Computed values

formula & symmetry & case & theory & remark & result \\
\hline
La$_{2}$PtCu$_{3}$ & Pmm2 & - & r2SCAN meta-GGA & - & energy above hull (E$_{hull}$) 29 meV atom⁻¹; cohesive energy 4.71 eV atom⁻¹; total DOS at the Fermi energy 0.72 per eV per atom; band-structure Sommerfeld coefficient γ$_{band}$ 10.14 mJ/(mol K²); crystal density 8.68 g/cc; ΔE$_{f}$ with SOC -0.496 eV atom⁻¹ \\
LaAu$_{9}$In$_{2}$ & R$\bar{3}$m & - & r2SCAN meta-GGA & - & energy above hull (E$_{hull}$) 100 meV atom⁻¹; cohesive energy 3.58 eV atom⁻¹; total DOS at the Fermi energy 0.42 per eV per atom; band-structure Sommerfeld coefficient γ$_{band}$ 11.8 mJ/(mol K²); crystal density 14.36 g/cc; ΔE$_{f}$ with SOC -0.292 eV atom⁻¹ \\
La$_{2}$PdZn$_{7}$ & P$\bar{4}$m2 & - & r2SCAN meta-GGA & - & energy above hull (E$_{hull}$) 31 meV atom⁻¹; cohesive energy 2.65 eV atom⁻¹; total DOS at the Fermi energy 0.62 per eV per atom; band-structure Sommerfeld coefficient γ$_{band}$ 14.6 mJ/(mol K²); crystal density 7.23 g/cc \\
CaMgTe$_{2}$ & R$\bar{3}$m & - & r2SCAN meta-GGA & - & entropy S at T = 298.15 K 159.56 J/(mol K) \\
Ce$_{8}$C$_{3}$O$_{4}$N & R$\bar{3}$m & - & r2SCAN meta-GGA & - & energy above hull (E$_{hull}$) 1 meV atom⁻¹; cohesive energy 6.36 eV atom⁻¹; total DOS at the Fermi energy 0.69 per eV per atom; band-structure Sommerfeld coefficient γ$_{band}$ 26.1 mJ/(mol K²); crystal density 7.64 g/cc \\
La$_{2}$Fe$_{17}$ & R$\bar{3}$m & - & PBEsol+DMFT & - & Sommerfeld constant 317.9 mJ/(mol K²) \\
CrFe3 & Pm-3n & - & r2SCAN meta-GGA & - & energy above hull (E$_{hull}$) 100 meV atom⁻¹; cohesive energy 4.27 eV atom⁻¹; total DOS at the Fermi energy 0.52 per eV per atom; band-structure Sommerfeld coefficient γ$_{band}$ 4.92 mJ/(mol K²); crystal density 7.49 g/cc \\
ZrFe$_{6}$Al$_{6}$ & Immm & - & r2SCAN meta-GGA & - & energy above hull (E$_{hull}$) 0.0 meV atom⁻¹; cohesive energy 4.60 eV atom⁻¹; total DOS at the Fermi energy 0.45 per eV per atom; band-structure Sommerfeld coefficient γ$_{band}$ 13.8 mJ/(mol K²); crystal density 5.48 g/cc \\
Ti$_{4}$FeRh$_{5}$ & P4/mmm & - & r2SCAN meta-GGA & - & energy above hull (E$_{hull}$) 69 meV atom⁻¹; cohesive energy 5.75 eV atom⁻¹; total DOS at the Fermi energy 0.86 per eV per atom; band-structure Sommerfeld coefficient γ$_{band}$ 20.4 mJ/(mol K²); crystal density 8.76 g/cc \\
TiIr2RhAl4 & R-3m & (11-20) surface, 4.3 Å film & PBEsol+DMFT & not the ground state & Sommerfeld constant 13.880 mJ/(mol K²) \\
FeV2S6 & C2/m & +2% uniaxial strain along [010] & PBEsol+DMFT & - & Sommerfeld constant 10.836 mJ/(mol K²) \\
Rb$_{2}$Se$_{2}$ & P$\bar{6}$2m & - & r2SCAN+rVV10 & - & lattice vibrational entropy at 50 K 44.8 J/(mol K); lattice vibrational entropy at 100 K 97.2 J/(mol K); lattice vibrational entropy at 200 K 160.0 J/(mol K); lattice vibrational entropy at 298 K 198.8 J/(mol K); lattice vibrational entropy at 600 K 267.6 J/(mol K); lattice vibrational entropy at 1000 K 318.4 J/(mol K) \\
Rh$_{2}$IrAl$_{8}$ & Cm & - & r2SCAN meta-GGA & - & energy above hull (E$_{hull}$) 115 meV atom⁻¹; cohesive energy 4.91 eV atom⁻¹; total DOS at the Fermi energy 0.30 per eV per atom; band-structure Sommerfeld coefficient γ$_{band}$ 7.8 mJ/(mol K²); crystal density 6.00 g/cc; ΔE$_{f}$ with SOC -0.656 eV atom⁻¹ \\
non-crystalline Ge$_{0.34}$As$_{0.1}$Te$_{0.26}$Se$_{0.3}$ & - & - & r2SCAN+rVV10 & a learned potential made the glass & lattice vibrational entropy at room temperature 5.10 k_B per atom; zero-point vibrational energy (ZPVE) 24.9 meV atom⁻¹ \\
SrRuO$_{4}$ & I4$_{1}$/amd & - & r2SCAN meta-GGA & - & isochoric molar heat capacity at 50 K 32.4 J/(mol K); isochoric molar heat capacity at 100 K 70.8 J/(mol K); isochoric molar heat capacity at 200 K 103.8 J/(mol K); isochoric molar heat capacity at 298 K 118.8 J/(mol K); isochoric molar heat capacity at 600 K 138.6 J/(mol K); isochoric molar heat capacity at 1000 K 145.2 J/(mol K) \\
amorphous Al95Zr5 oxide & - & - & r2SCAN+rVV10 & a learned potential made the glass & lattice vibrational entropy at room temperature 1.58 k_B per atom; zero-point vibrational energy (ZPVE) 90.2 meV atom⁻¹ \\